[Boltzmann equation in r2SCAN, with In's mass set to 69.7] wolframite indium tantalate, temperature: 300, mass of: In, mass: 69.7: r2SCAN Boltzmann-transport lattice thermal conductivity κ_lat at room temperature, averaged over x, y and z, with the mass of one element artificially changed = 12.42 W/m·K, lattice thermal conductivity along the most conductive direction at room temperature (BTE, r2SCAN, atomic mass of one element changed) = 15.89 W/m·K, smallest principal component of the lattice thermal conductivity tensor at room temperature from the Boltzmann transport equation with r²SCAN and a modified mass for one element = 9.13 W/m·K, ratio of maximum to minimum directional lattice thermal conductivity at room temperature from the Boltzmann transport equation with r2SCAN and an altered atomic mass for one element = 1.74, isotopically pure average lattice thermal conductivity at room temperature (r2SCAN, BTE, one element's mass changed) = 12.43 W/m·K, mean relative phonon linewidth at room temperature (BTE, r2SCAN, one element's mass changed) = 1.39 %
[Boltzmann equation in r2SCAN+rVV10, with Ba's mass set to 226] Ba2AuP [Fm-3m], temperature: 300, mass of: Ba, mass: 226.0: r2SCAN Boltzmann-transport lattice thermal conductivity κ_lat at room temperature, averaged over x, y and z, with the mass of one element artificially changed = 1.20 W/m·K, lattice thermal conductivity along the most conductive direction at room temperature (BTE, r2SCAN, atomic mass of one element changed) = 1.20 W/m·K, smallest principal component of the lattice thermal conductivity tensor at room temperature from the Boltzmann transport equation with r²SCAN and a modified mass for one element = 1.20 W/m·K, ratio of maximum to minimum directional lattice thermal conductivity at room temperature from the Boltzmann transport equation with r2SCAN and an altered atomic mass for one element = 1.00, isotopically pure average lattice thermal conductivity at room temperature (r2SCAN, BTE, one element's mass changed) = 1.21 W/m·K, mean relative phonon linewidth at room temperature (BTE, r2SCAN, one element's mass changed) = 3.05 %